Simulation summary

BEEF-vdW gives hexagonal vanadium diboride a unit cell volume (Z = 1) of 23.52 Å³.
DFT-r2SCAN gives BaInSn3 (space group I4mm) a volume of the unit cell of 320.1 Å³ and a number of atoms in the cell of 10.
DFT-r2SCAN gives trigonal Sn₂GeSbAs (space group P3̄m1) a volume of the unit cell (Z = 2) of 310.0 Å³.
HISS gives orthorhombic PtPdSi₂ (space group Pmc2₁) a unit cell volume of 117.0 Å³ and a number of formula units Z of 2.
DFT-r2SCAN gives triclinic Ta₂Mn₂La₃SrO₁₂ (space group P1) a cell volume (20 atoms) of 265.0 Å³.
rev-vdW-DF2 gives tetragonal GeSb₂Se₄ (space group I4̄m2) a cell volume (14 atoms) of 367.3 Å³.
DFT-r2SCAN gives monoclinic tantalum dinitride (TaN₂) (space group C2/m) a unit-cell volume (Z = 52) of 2115 Å³.
DFT-PBEsol gives tetragonal Bi₂Mn₂Ra (space group I4/mmm) (remark: not the ground state) a cell volume (Z = 2) of 284.7 Å³.